| Formula | Symmetry | Case | Theory | Remark | Result |
|---|---|---|---|---|---|
| TaPdB | Cmcm, No. 63 | - | r²SCAN | - | shear modulus G 133 GPa; Young's modulus (Y) 340 GPa; Poisson's ratio σ 0.28; density 13.3 g/cc; B 257 GPa; universal anisotropy index A^U 0.91 |
| monolayer PtTe2 on Ag(100) | - | - | r2SCAN+rVV10 | - | work of adhesion W_adh for rigid separation 0.953 J/m2; interfacial separation d_int 2.62 Å; work function Φ of the contact 4.36 eV |
| In0.1875Al0.6875Ga0.125N–In0.0625Al0.1875Ga0.75N heterointerface on GaN(10−10) | - | - | HSE06 + spin-orbit coupling | this method failed a lab check: barrier for holes | valence-band edge of the first layer above that of the second layer -0.267 eV |
| LaRhTl | P-62m, No. 189 | - | r²SCAN | - | La 5d partial density of states at the Fermi level per eV per La atom 0.73; La 4f partial density of states at the Fermi level per eV per La atom 0.11; Rh 4d partial density of states at the Fermi level per eV per Rh atom 0.49; Tl 6s partial density of states at the Fermi level per eV per Tl atom 0.036; Tl 6p partial density of states at the Fermi level per eV per Tl atom 0.71 |
| CH6BeBr3P | Pc | - | r2SCAN+rVV10 | - | m_e* 0.79 mₑ |
| SrAgAs | P6_3/mmc, No. 194 | - | r²SCAN | - | 4d-projected electron count per Ag site in the occupied bands 9.9; mean energy of the filled silver 4d states measured from the valence band edge -5.46 eV; 4s-projected electron count per As site in the occupied bands 1.8; mean energy of the filled arsenic 4s states measured from the valence band edge -11.21 eV; 4p-projected electron count per As site in the occupied bands 4.7; mean energy of the filled arsenic 4p states measured from the valence band edge -2.76 eV |
| Hg2OCl | C2/c | holes | HSE06 + spin-orbit coupling | - | Seebeck coefficient S at T = 300 K and doping concentration 1e+18 cm⁻³ 588 μV K⁻¹; Seebeck coefficient S at T = 300 K and doping concentration 1e+19 cm⁻³ 391 μV K⁻¹; Seebeck coefficient S at T = 300 K and doping concentration 1e+20 cm⁻³ 208 μV K⁻¹; Seebeck coefficient S at T = 300 K and doping concentration 1e+21 cm⁻³ 75 μV K⁻¹ |
| Sc3Ni2CuAl3 | P-62m, No. 189 | - | r²SCAN | - | C11 191 GPa; C12 62.0 GPa; C13 97.1 GPa; C33 133 GPa; C44 85.0 GPa |
| Ba2Se3 | C2/m, No. 12 | - | r2SCAN+rVV10 | - | C44 14.1 GPa; C55 10.8 GPa; C66 8.4 GPa; C15 -2.0 GPa; C25 -4.8 GPa; C35 -3.5 GPa |
| LaPdIn2Si | Imm2 | - | HSE06 | - | N(E) within ~0.2 eV of E_F 0.197 states/eV per atom; VRH shear modulus G 43.08 GPa; Young's modulus (Voigt–Reuss–Hill average) 110.2 GPa; Poisson's ratio from the Hill-averaged bulk and shear moduli 0.279; aggregate compressional wave velocity V_P 4.312 km s⁻¹; isotropic aggregate V_S 2.387 km s⁻¹ |
| Zr2Zn3Al | Pmm2, No. 25 | - | r²SCAN | - | formation energy -0.4 eV atom⁻¹ |
| YScS2Br2 | Pmm2, No. 25 | - | r2SCAN+rVV10 | - | cell volume per atom 27 Å3/atom |
| Mg3Y3IrPt2(10-10) surface | P-62m, No. 189 | 12.6 Å slab | r2SCAN+D3(BJ) | - | N(E) within ~0.2 eV of E_F 0.629 states/eV per atom |
| Hf2Au2Zn15 | R-3m, No. 166 | - | r²SCAN | - | optical dielectric constant (real part, 633 nm) 0.93; imaginary part of the dielectric constant at a wavelength of 633 nm 23 |
| Y3BiSb2 | Immm, No. 71 | - | r2SCAN+rVV10 | - | C11 114 GPa; C12 18.3 GPa; C13 59.5 GPa; C22 155 GPa; C23 18.3 GPa; C33 114 GPa |
| PrPmO2(O2) | Cm, No. 8 | - | r²SCAN | - | m_e* 0.93 mₑ |
| CsBaAsS4 | Pnma, No. 62 | - | r2SCAN+rVV10 | - | d_NN(As–S) 2.16 Å; d_NN(Ba–S) 3.18 Å; d_NN(Cs–S) 3.48 Å |
| CaSnO3/KTa0.5Nb0.5O3 on SrTiO3(001) | - | - | a dielectric-dependent hybrid + spin-orbit coupling | this method failed a lab check: barrier for electrons | conduction-band edge of the second layer above that of the first layer -1.176 eV |
| InSb5Te9 | Cm, No. 8 | 2D form, layer count 2 | r2SCAN+D3(BJ) | - | energy of cleavage 0.3 J/m2 |
| Ba2PbSrO4 | Cmmm, No. 65 | - | MS0 | doubtful: the cell and its end members may not have kept one structure | enthalpy of mixing ΔH_mix from the Cmmm end members Ba3SrO4 and Pb3SrO4 -8.205 meV/atom |
| lithium metaplumbate | C2/c, No. 15 | - | GW (G0W0@r2SCAN) | - | calculated band gap 2.6 eV |
| body-centered cubic Li(100)/FeB-type ZrGe(010) stack | - | - | r2SCAN+rVV10 | - | ideal work of separation 1.77 J/m2; shortest film–substrate distance 2.44 Å; contact potential -0.570 eV |
| InGa3AlAs2Sb3 | Cm, No. 8 | under an applied pressure of 4.5 GPa | PBEsol | - | lowest zone-center optical phonon frequency (negative if imaginary) 28.85 cm⁻¹ |
| MnVF5 | C2/c, No. 15 | - | r2SCAN+U | - | bulk modulus divided by modulus of rigidity 2.69; longitudinal speed of sound 6.03 km s⁻¹; shear-wave speed c_s 3.01 km s⁻¹; average sound velocity 3.37 km s⁻¹; θ_D 424 K; κ_min 1.2 W/m-K |
| ordered Sn2.5Si0.5N4 | Pm, No. 6 | - | r²SCAN | doubtful | hole eff. mass (directional harmonic avg.) 1.633 mₑ |
| ZnInAlSe4 | I-4, No. 82 | electrons in the conduction band | HSE06 + spin-orbit coupling | - | Seebeck coefficient S at T = 300 K and doping concentration 1e+18 cm⁻³ -284 μV K⁻¹; Seebeck coefficient S at T = 300 K and doping concentration 1e+19 cm⁻³ -115 μV K⁻¹; Seebeck coefficient S at T = 300 K and doping concentration 1e+20 cm⁻³ -31 μV K⁻¹ |
| La9In3C2 | P-3m1, No. 164 | - | r²SCAN | - | number of electrons outside the atoms per formula unit 0.09 |
| lead bismuth niobate | Cmc2_1, No. 36 | - | r2SCAN shifted to the HSE06 gap | - | static index of refraction (electronic only) 2.34; electronic contribution to the dielectric constant 5.49; optical constant n at 589 nm 2.43; static electronic birefringence 0.033; birefringence (λ = 589 nm) 0.038; constringence 22 |
| Co4PtNi | P6/mmm, No. 191 | under an applied pressure of 6 GPa | r²SCAN | - | N(E) within ~0.2 eV of E_F 0.738 states/eV per atom; DOS spin polarization near E_F -65.19 %; largest atomic spin magnetic moment 2.077 Bohr magnetons |
| MgNi2WO6 | R3, No. 146 | - | HSE06 | - | calculated band gap 3.8 eV |
| Ti4MoBi2 | I4/mcm | - | r²SCAN | - | 6p-projected electron count per Bi site in the occupied bands 3.8; bismuth 6p band centre (filled states only, Fermi level at zero) -2.85 eV |
| SiO2 glass | - | point defect Si_{O} | HSE06 | this method missed its lab check; a learned potential made the glass; HSE06 spreads holes too much in silica; often inside a band | standard deviation of the vertical 0 → -1 trap level above the valence band edge, taken over sites 0.45 eV; standard deviation of the vertical -1 → -2 trap level above the valence band edge, taken over sites 0.15 eV |